Calculated properties

According to r2SCAN, Si$_{3}$O$_{6}$I (No. 12) has a unit cell volume (Z = 16) of 3192 Å³.

According to r2SCAN, U2ReAl3 (P63/mmc) (remark: doubtful) has a unit cell volume (Z = 2) of 224.7 Å³.

At the r2SCAN level, IrRh3 (I4/mmm) shows a unit cell volume (Z = 2) of 110.6 Å³.

According to r2SCAN, NbZnGaAl (No. 119) has a unit cell volume (8 atoms) of 125.3 Å³ and a volume per atom of 15.66 Å³.

At the r2SCAN level, Zn$_{4}$SiN$_{4}$ (No. 7) shows a unit cell volume (36 atoms) of 415.1 Å³.

According to r²SCAN+D3(BJ), SrMgAgSn$_{2}$ (No. 119) has a unit cell volume (10 atoms) of 259.7 Å³.

According to r2SCAN, V$_{3}$Rh$_{2}$Pt (No. 123) has a unit cell volume (Z = 1) of 81.63 Å³ and a volume per atom of 13.60 Å³.

According to MACE-MPA-0+D3(BJ) (machine-learned potential), CaMg2Hg3O6 (C2/m) has a unit cell volume of 351.8 Å³, a number of atoms in the cell of 24 and a volume per atom of 14.66 Å³.

According to r²SCAN+U, 4H-BaCrO3 (P63/mmc) has a unit cell volume (20 atoms) of 257.0 Å³.

According to PET-OMAD-S (machine-learned potential), ordered ZnS$_{0.5}$Se$_{0.5}$ (No. 115) has a unit cell volume of 165.9 Å³ and a number of atoms in the cell of 8.

According to PBEsol, Mg2Sc3Pd4 (P-3m1) has a unit cell volume of 155.5 Å³ and a number of formula units Z of 1.

According to optB86b-vdW, skutterudite LaOs$_{4}$Sb$_{12}$ has a unit cell volume (Z = 2) of 824.5 Å³.

According to SCAN+rVV10, ordered Hf$_{0.5}$Zr$_{0.5}$S$_{2}$ (No. 10) has a unit cell volume of 272.4 Å³ and a number of atoms in the cell of 12.

According to PBEsol, NaYRuH$_{6}$ (No. 216) has a unit cell volume (Z = 4) of 334.1 Å³.

At the PET-OMat-S+D3(BJ) (machine-learned potential) level, Cu4In4TeSe3S4 (P1) shows a unit cell volume of 369.5 Å³, a number of atoms in the cell of 16 and a volume per atom of 23.10 Å³.

At the r2SCAN level, RbNa2Zn3As3 (P63/mcm) shows a unit cell volume (18 atoms) of 441.0 Å³ and a volume per atom of 24.50 Å³.